Simulation summary

Crystal & Space group & Functional & Result \\
\hline
Ho$_{2}$Zn(SO$_{4}$)$_{2}$(TeO$_{3}$)$_{2}$ & P-1 & r2SCAN meta-GGA & shear modulus 33.1 GPa; Young's modulus 82.3 GPa; Poisson ratio 0.24; density 5.52 g/cm³; hydrostatic bulk modulus 50.4 GPa; universal anisotropy index 1.1 \\
Ca2MnAl2Si3O13 & P21/m & r2SCAN+U & site moments (Mn) 2.59 μB \\